| Crystal | Space group | Functional | Result |
|---|---|---|---|
| C₉H₅F₃MoO₃ | P1 | HSE06+D3(BJ) | unit cell volume 253.4 Å³; number of formula units Z 1; volume per atom 12.07 Å³ |
| Ca₂AuIn | Fm-3m | r2SCAN | unit cell volume 411.8 Å³; number of formula units Z 4; volume per atom 25.74 Å³ |
| GeO₂ (germania) | Cmc2₁ | r2SCAN+rVV10 | unit cell volume 128.3 Å³; number of formula units Z 4; volume per atom 10.69 Å³ |
| NpBi₂ | P2₁/m | r2SCAN | unit cell volume 183.6 Å³; number of atoms in the cell 6; volume per atom 30.60 Å³ |
| MgRuGa₂ | P2₁/c | r2SCAN | unit cell volume 262.9 Å³; number of formula units Z 4 |
| infinite-layer CaCuO₂ | - | PBEsol | unit cell volume (4 atoms) 46.14 Å³; volume per atom 11.53 Å³ |
| Sc3CoNi2 | P4/mmm | PBEsol | unit cell volume 90.05 Å³; number of formula units Z 1 |
| GaAlC | F-43m | r2SCAN+SOC | unit cell volume (Z = 4) 164.9 Å³ |
| Ca2BeN2 | I4/mmm | PET-OMat-S (machine-learned potential) | unit cell volume (10 atoms) 146.9 Å³ |
| LaNi2P2 | I4/mmm | PBE | unit cell volume (10 atoms) 155.1 Å³; volume per atom 15.51 Å³ |
| InAl5Sb6 | P3m1 | PBEsol | unit cell volume (12 atoms) 362.1 Å³; volume per atom 30.17 Å³ |
| Au6CdAg | Cmmm | HSE12 | unit cell volume (Z = 2) 285.4 Å³; volume per atom 17.84 Å³ |
| monoclinic gallium telluride | C2/m | PBE+D3(BJ) | unit cell volume 711.0 Å³; number of formula units Z 12 |
| Mn8Ru3Pd | P4/mmm | PET-OMat-S (machine-learned potential) | unit cell volume 156.9 Å³; number of atoms in the cell 12 |
| La₂Zn₃Al₆ | P-62m | PBEsol | unit cell volume 217.1 Å³; number of formula units Z 1; volume per atom 19.74 Å³ |
| Sr₂GaSbO₆ | Fm-3m | r2SCAN | unit cell volume 490.6 Å³; number of atoms in the cell 40 |
| K₂NiAs₂ | Cmcm | PBEsol | unit cell volume (20 atoms) 514.8 Å³ |
| MnAlB | C2/m | r2SCAN | unit cell volume 123.4 Å³; number of formula units Z 4 |
| alpha-cristobalite SiO2 | P41212 | MACE-MPA-0+D3(BJ) (machine-learned potential) | unit cell volume 168.1 Å³; number of formula units Z 4; volume per atom 14.01 Å³ |
| Lu2SiO4(O2) | C2/c | r2SCAN | unit cell volume (Z = 8) 874.1 Å³ |
| TiMn2 | P63/mmc | PBE | unit cell volume 151.4 Å³; number of formula units Z 4; volume per atom 12.62 Å³ |
| PtNi₂Si₃ | P-4m2 | PBEsol | unit cell volume 81.15 Å³; number of atoms in the cell 6 |
| V₄Ni₃ | P6/mmm | PBEsol | unit cell volume (Z = 1) 82.26 Å³ |
| Mg16Si7PoO32 | P-43m | r2SCAN0 | unit cell volume 535.4 Å³; number of atoms in the cell 56; volume per atom 9.560 Å³ |